DFT results

Crystal  Symmetry  Theory  Number of 5d electrons per hafnium atom in filled states  Number of 3p electrons per sulfur atom in filled states  Centre of gravity of the occupied S 3p states with respect to the top of the valence band [eV]
Hf1 Li4 S4  C2/m  r²SCAN  2.6  5.1  -2.06